[r2SCAN+rVV10] rhombohedral BiSbTeSe2 in No. 160: monolayer strain on release from the crystal = -0.4 %, interlayer distance in the bulk crystal = 9.94 angstrom, minimum interlayer atom–atom distance = 3.79 angstrom